Ba2VSe4 in P21/m / r²SCAN+rVV10 / V_zz at the V nucleus -5.37 ×10²¹ V/m² / asymmetry parameter of the electric field gradient at V 0.96 / abs(C_Q) for V 6.76 MHz / highest ν_NQR(V) 1.31 MHz
AsBa2Ga2Ge2 in C2/m, No. 12 / r²SCAN / V_zz at the As nucleus 25.1 ×10²¹ V/m² / asymmetry parameter of the electric field gradient at As 0.42 / abs(C_Q) for As 189 MHz / highest ν_NQR(As) 97.2 MHz
MoRh2 in Pnma, No. 62 / r²SCAN / V_zz at the Mo nucleus 1.20 ×10²¹ V/m² / asymmetry parameter of the electric field gradient at Mo 0.94 / abs(C_Q) for Mo 0.637 MHz / highest ν_NQR(Mo) 0.170 MHz
Ge2MoNi9 in P4/mmm, No. 123 / r²SCAN / V_zz at the Mo nucleus 5.65 ×10²¹ V/m² / asymmetry parameter of the electric field gradient at Mo 0.00 / abs(C_Q) for Mo 3.01 MHz / highest ν_NQR(Mo) 0.902 MHz / V_zz at the Ge nucleus 0.85 ×10²¹ V/m² / asymmetry parameter of the electric field gradient at Ge 0.00
Ca2Ge4La in Immm, No. 71 / r²SCAN / V_zz at the Ca nucleus -0.49 ×10²¹ V/m² / asymmetry parameter of the electric field gradient at Ca 0.76 / abs(C_Q) for Ca 0.482 MHz / highest ν_NQR(Ca) 0.097 MHz / V_zz at the La nucleus -6.80 ×10²¹ V/m² / asymmetry parameter of the electric field gradient at La 0.14
ZrV4Mo5 in P4/mmm / r²SCAN / V_zz at the Zr nucleus -3.75 ×10²¹ V/m² / asymmetry parameter of the electric field gradient at Zr 0.00 / abs(C_Q) for Zr 16.0 MHz / highest ν_NQR(Zr) 4.79 MHz
Nb5Ge3 in P63/mcm / r²SCAN / V_zz at the Ge nucleus 8.42 ×10²¹ V/m² / asymmetry parameter of the electric field gradient at Ge 0.79 / abs(C_Q) for Ge 39.9 MHz / highest ν_NQR(Ge) 6.30 MHz
Al3CoSi2Y3 in P-62m, No. 189 / r²SCAN / V_zz at the Y nucleus 1.87 ×10²¹ V/m² / asymmetry parameter of the electric field gradient at Y 0.92 / V_zz at the Co nucleus 4.45 ×10²¹ V/m² / asymmetry parameter of the electric field gradient at Co 0.00 / abs(C_Q) for Co 45.2 MHz / highest ν_NQR(Co) 9.68 MHz
Al2CoGa in Cmcm, No. 63 / r²SCAN / V_zz at the Co nucleus -4.27 ×10²¹ V/m² / asymmetry parameter of the electric field gradient at Co 0.98 / abs(C_Q) for Co 43.4 MHz / highest ν_NQR(Co) 8.34 MHz / V_zz at the Ga nucleus -8.71 ×10²¹ V/m² / asymmetry parameter of the electric field gradient at Ga 0.48
CsF6KTc in P-31c, No. 163 / r²SCAN / V_zz at the F nucleus 10.4 ×10²¹ V/m² / asymmetry parameter of the electric field gradient at F 0.04
AlCuPt2Y in I-4m2, No. 119 / r²SCAN / V_zz at the Al nucleus -0.52 ×10²¹ V/m² / asymmetry parameter of the electric field gradient at Al 0.00 / abs(C_Q) for Al 1.84 MHz / highest ν_NQR(Al) 0.553 MHz
In6ScTi5 in Immm, No. 71 / r²SCAN / V_zz at the Sc nucleus 1.41 ×10²¹ V/m² / asymmetry parameter of the electric field gradient at Sc 0.33 / abs(C_Q) for Sc 7.50 MHz / highest ν_NQR(Sc) 1.59 MHz
ScHf2P2 in P4/mbm / r²SCAN / V_zz at the Sc nucleus -3.98 ×10²¹ V/m² / asymmetry parameter of the electric field gradient at Sc 0.00 / abs(C_Q) for Sc 21.2 MHz / highest ν_NQR(Sc) 4.54 MHz / V_zz at the Hf nucleus -12.7 ×10²¹ V/m² / asymmetry parameter of the electric field gradient at Hf 0.12
ordered Cd0.125Zn0.875Se in F-43m, No. 216 / r²SCAN / V_zz at the Cd nucleus 0.00 ×10²¹ V/m²
antiperovskite AlCCo3 / r²SCAN / V_zz at the Co nucleus -2.70 ×10²¹ V/m² / asymmetry parameter of the electric field gradient at Co 0.00 / abs(C_Q) for Co 27.4 MHz / highest ν_NQR(Co) 5.87 MHz / V_zz at the Al nucleus 0.00 ×10²¹ V/m² / V_zz at the C nucleus 0.00 ×10²¹ V/m²
F10SrTi2 in C2/c, No. 15 / r²SCAN / V_zz at the Sr nucleus -2.13 ×10²¹ V/m² / asymmetry parameter of the electric field gradient at Sr 0.34 / abs(C_Q) for Sr 15.7 MHz / highest ν_NQR(Sr) 2.60 MHz / V_zz at the Ti nucleus -2.61 ×10²¹ V/m² / asymmetry parameter of the electric field gradient at Ti 0.95